Formula  Symmetry  Method  Result
Sn3S2Se4  C2/m  r2SCAN+D3(BJ)  unit cell volume (Z = 2) 454.9 Å³
cubic SrBa3O4  Pm-3m  PET-OMat-S+D3(BJ) (machine-learned potential)  unit cell volume 164.8 Å³; number of formula units Z 1; volume per atom 20.60 Å³
hexagonal GaInLu  P-6m2  PBEsol  unit cell volume (Z = 1) 62.91 Å³
orthorhombic NiHAsO4·H2O  Cmc2_1  r2SCAN+U  unit-cell volume 443.2 Å³; number of atoms in the cell 40
orthorhombic AlGa3P2As2  Fmm2  PBEsol+D3  unit-cell volume 685.5 Å³; number of formula units Z 4
trigonal HgMg2O3  P-3m1  MACE-MPA-0 (machine-learned potential)  cell volume V 67.93 Å³; number of atoms in the cell 6; volume per atom 11.32 Å³
GaAlO3  R-3  LDA  unit cell volume (hexagonal axes) 264.2 Å³; number of formula units Z 6
monoclinic PtHfSe2Te2  P2/m  r2SCAN  unit cell volume 161.9 Å³; number of formula units Z 1; volume per atom 26.99 Å³
antifluorite potassium sulphide  -  PBEsol  conventional cell volume (Z = 4) 396.0 Å³
B2O3  Cc  r2SCAN  cell volume V (Z = 8) 468.8 Å³
cubic Ni3MgS4  P-43m  HSE06  volume of the conventional unit cell (8 atoms) 134.8 Å³
tetragonal tungsten disilicide  -  optB86b-vdW  unit-cell volume (6 atoms) 81.60 Å³
orthorhombic Al6Fe4Cr  Immm  PBEsol  cell volume 283.2 Å³; number of formula units Z 2; volume per atom 12.87 Å³
monoclinic Hf4Cs8AsF21  C2/m  r2SCAN  unit-cell volume (Z = 4) 2939 Å³
K2NaV6O13  C2/m  PBE+U  conventional cell volume 534.6 Å³; number of formula units Z 2
triclinic BeZn4Ca15O20  P1  r2SCANh  volume of the conventional unit cell (40 atoms) 516.8 Å³